{"formula": "InₓAl₁₋ₓN (x = 0.117)", "sg": "P6₃mc, no. 186", "case": "chemically disordered alloy", "xc": "r²SCAN", "average indium–nitrogen nearest-neighbour (NN) separation [Å]": 2.11, "average aluminum–nitrogen nearest-neighbour (NN) separation [Å]": 1.90}
{"formula": "ZrₓSc₁₋ₓGe₂ (x = 0.75)", "sg": "Cmcm, no. 63", "case": "chemically disordered alloy", "xc": "r²SCAN", "average zirconium–germanium nearest-neighbour (NN) separation [Å]": 2.90, "average scandium–germanium nearest-neighbour (NN) separation [Å]": 2.89}
{"formula": "Zr₅Ag₀.₅Al₀.₅Sb₃", "sg": "P6₃/mcm, no. 193", "case": "chemically disordered alloy", "xc": "r²SCAN", "average zirconium–silver nearest-neighbour (NN) separation [Å]": 2.83, "average zirconium–aluminum nearest-neighbour (NN) separation [Å]": 2.78, "average first-neighbour Ag–Ag interatomic distance [Å]": 2.99, "average silver–aluminum nearest-neighbour (NN) separation [Å]": 2.91, "average first-neighbour Al–Al interatomic distance [Å]": 2.95}